First-principles data

Nb2SSe3 (space group P-6m2) by PBE+D3(BJ) -> volume of the conventional unit cell 247.7 Å³, number of formula units Z 2
tetragonal Th2Tl (space group I4/mcm) by r2SCAN -> conventional cell volume (Z = 4) 374.8 Å³